With r²SCAN, we obtain for TlCoPaS₃ [Cmcm, No. 63] a unit cell volume (24 atoms) of 562.1 Å³.